Calculated properties

C12H20N2OSi (space group P21) | r²SCAN+rVV10 | computed VBM–CBM gap: 3.27 eV
Ti2Se (space group P63/mmc), on the lattice of Hf2Se | HSE06 hybrid DFT | density of electronic states g(E) within roughly 0.2 eV on either side of the Fermi level: 0.584 states/eV per atom
InSe<sub>3</sub> (space group P1, #1) | r²SCAN+rVV10 | hole effective mass at 3 degrees from the crystallographic a direction: 0.67 mₑ | m<sub>h</sub> at 13° to [001]: 2.7 mₑ | effective mass of holes at 4° to the ac-plane normal: 9.2 mₑ
BaSr<sub>2</sub>V<sub>2</sub>O<sub>8</sub>(01-15) (space group R-3m, #166), 3 O termination above O | r2SCAN meta-GGA | specific surface energy: 0.67 J/m^2
RbCu<sub>2</sub>VS<sub>4</sub> (space group Ama2, #40), copper antisite on the vanadium site (Cu<sub>V</sub>) | r²SCAN with HSE06 band edges | unpaired-spin count for q = 0: 2 | unpaired-spin count for q = -1: 3 | unpaired-spin count for q = -2: 2
Fr2RbBr3 (space group P-3m1) | r²SCAN+rVV10 | valence-band separation E<sub>v1</sub> − E<sub>v2</sub>: 0.00 eV
NbVO<sub>4</sub> (space group Cmm2, #35) | r²SCAN+U | energy above the convex hull: 34 meV atom⁻¹ | density: 5.17 g/cm³
RbPaWO<sub>6</sub> (space group Imma, #74) | r²SCAN + spin-orbit coupling | bandgap (r2SCAN, SOC included): 2.10 eV
Zr<sub>2</sub>(AsO<sub>4</sub>)<sub>2</sub>(SO<sub>4</sub>) (space group Cc, #9) | HSE06 hybrid DFT | computed VBM–CBM gap: 6.50 eV
kesterite copper zinc silicon selenide | r2SCAN meta-GGA | computed VBM–CBM gap: 1.12 eV; vs experiment: Cu2ZnSiSe4 (orthorhombic, wurtzite-derived, Pmn21): band gap = 2.2 eV
MgAg<sub>4</sub>Zn<sub>4</sub> (space group I4/mmm, #139) | r2SCAN meta-GGA | superconducting T<sub>c</sub> for a Coulomb pseudopotential of 0.10: 0.31 K | superconducting T<sub>c</sub> for a Coulomb pseudopotential of 0.16: 0.00 K
RbMgZnBr<sub>5</sub> (space group C2/c, #15) | r²SCAN+rVV10 | electric field gradient V<sub>zz</sub> at Rb: 3.73 ×10²¹ V/m² | (V<sub>xx</sub> − V<sub>yy</sub>)/V<sub>zz</sub> at the Rb site: 0.13 | Rb NQCC (absolute value): 12.0 MHz | max. NQR freq. (Rb): 6.04 MHz | electric field gradient V<sub>zz</sub> at Mg: -1.47 ×10²¹ V/m² | (V<sub>xx</sub> − V<sub>yy</sub>)/V<sub>zz</sub> at the Mg site: 0.62
La<sub>2</sub>CuS<sub>4</sub> (space group P2<sub>1</sub>/c, #14) | r2SCAN meta-GGA | E<sub>f</sub>: -1.90 eV/atom
ScAg<sub>5</sub>Zn<sub>6</sub> (space group Immm, #71) | r2SCAN meta-GGA | electric field gradient V<sub>zz</sub> at Sc: -1.77 ×10²¹ V/m² | (V<sub>xx</sub> − V<sub>yy</sub>)/V<sub>zz</sub> at the Sc site: 0.13 | Sc NQCC (absolute value): 9.39 MHz | max. NQR freq. (Sc): 2.01 MHz
platinum diselenide (space group Fd-3m, #227) | r²SCAN, under hydrostatic pressure | bulk modulus from hydrostatic compression: 49 GPa
Al6Se5S (space group P3m1), +3% biaxial strain in the (0001) plane | rev-vdW-DF2 | conduction-band effective mass: 0.43 mₑ